Calculated properties

With r2SCAN, we obtain for Li2ScInS4 in P2/m a unit cell volume of 147.3 Å³, a number of atoms in the cell of 8 and a volume per atom of 18.41 Å³.

Calculations on σ-Ta2Al with OFR2 yield a unit cell volume of 501.3 Å³ and a number of atoms in the cell of 30.

Calculations on Ba4La2Fe7O15 in Cmmm with PBE+U yield a unit cell volume (56 atoms) of 835.5 Å³.

With PBE, we obtain for orthorhombic palladium disulfide a unit cell volume of 270.1 Å³, a number of formula units Z of 4 and a volume per atom of 22.51 Å³.

Calculations on Mg3Sb2 in P-3m1 with r2SCAN yield a unit cell volume (5 atoms) of 130.9 Å³ and a volume per atom of 26.18 Å³.

Calculations on Mn6FeNi7 in P4/mmm with SevenNet-0 (machine-learned potential) (remark: doubtful: it relaxed to a cell whose proportions differ from the given one's by over 8%) yield a unit cell volume of 171.2 Å³ and a number of atoms in the cell of 14.

With r2SCAN+rVV10, we obtain for ordered Mg0.5Hg0.5Se0.5S0.5 in P3m1 a unit cell volume of 102.7 Å³ and a number of atoms in the cell of 4.

With r2SCAN+D3(BJ), we obtain for Ag2BiSbS2Cl4 in Amm2 a unit cell volume (Z = 2) of 469.2 Å³.

Calculations on SrPbZr2O6 in P4/mmm with PBEsol yield a unit cell volume (Z = 1) of 141.4 Å³.

With PET-MAD-S 1.6 (machine-learned potential), we obtain for SnSi3C2Ge2 in Cmm2 (remark: doubtful: it relaxed to a cell whose proportions differ from the given one's by over 8%) a unit cell volume of 261.6 Å³, a number of formula units Z of 2 and a volume per atom of 16.35 Å³.

Calculations on La3Ni4Al7 in C2/m with r2SCAN yield a unit cell volume (28 atoms) of 511.6 Å³.

With r2SCANh, we obtain for Zn10Si9As12P4Te4 in I-4 a unit cell volume (78 atoms) of 1721 Å³.

With r2SCAN, we obtain for Cs2PdBi2 in Cmcm a unit cell volume of 837.7 Å³ and a number of atoms in the cell of 20.

With r2SCAN, we obtain for Sr2Au3Bi in Imm2 a unit cell volume of 332.6 Å³ and a number of formula units Z of 2.

Calculations on GaBN2 in Pmm2 with rev-vdW-DF2 yield a unit cell volume (16 atoms) of 191.6 Å³.

With r2SCAN+rVV10, we obtain for zinc sulphate (ZnSO4) in I-4 a unit cell volume of 170.0 Å³, a number of formula units Z of 2 and a volume per atom of 14.17 Å³.